Computed values

When Hf5Rh3 (space group P4/mmm) is calculated with r2SCAN meta-GGA, the energy above hull is 5 meV/atom, the cohesive energy is 6.73 eV/atom, the states at Fermi level is 0.66 per eV per atom, the unenhanced Sommerfeld coefficient is 12.40 mJ/(mol K²), the density is 13.63 g/cm³ and the formation energy with spin-orbit coupling is -0.718 eV/atom.

When Mg2PSe (space group R3m) is calculated with r2SCAN meta-GGA, the isochoric heat capacity (50 K) is 21.6 J/(mol K), the isochoric heat capacity (100 K) is 54.8 J/(mol K), the isochoric heat capacity (200 K) is 82.8 J/(mol K), the isochoric heat capacity (298 K) is 91.2 J/(mol K), the isochoric heat capacity (600 K) is 97.6 J/(mol K) and the isochoric heat capacity (1000 K) is 98.8 J/(mol K).

When La2Bi2TeSe (space group P4mm) is calculated with r2SCAN+rVV10, the cohesive energy is 4.65 eV/atom, the states at Fermi level is 0.10 per eV per atom, the unenhanced Sommerfeld coefficient is 1.44 mJ/(mol K²), the density is 8.05 g/cm³ and the formation energy with spin-orbit coupling is -1.516 eV/atom.

When In2Al2AsP3 (space group P-4m2) is calculated with PET-OMAD-S (machine-learned potential), the lowest optical phonon at the zone centre (negative if imaginary) is 59.88 cm⁻¹, the mean linear thermal expansion coefficient at 300 K is 3.741 10⁻⁶/K, the mean Grüneisen parameter at 300 K is 0.502, the heat capacity at constant pressure at 300 K is 176.96 J/(mol K) and the entropy at 298.15 K is 229.36 J/(mol K).